Simulation summary

r2SCAN+rVV10 predicts that Fm-3m Ag(111) on R-3m RbNdSe2(10-14), fit 2 has a shortest film–substrate distance of 2.73 Å and an interface dipole of 1.44 eV.

r2SCAN+rVV10 gives orthorhombic nickel diantimonide (010)/orthorhombic BaCu₄S₃(010) a shortest film–substrate distance of 3.29 Å and an interface dipole of 1.92 eV.

r2SCAN+rVV10 predicts that cubic zinc thioaluminate (100)/cubic indium oxide (100) has a shortest film–substrate distance of 1.77 Å.

r2SCAN+rVV10 gives cubic yttrium sesquicarbide (100)/tetragonal BaCu₂O₂(001) a shortest film–substrate distance of 1.97 Å and an interface dipole of 1.11 eV.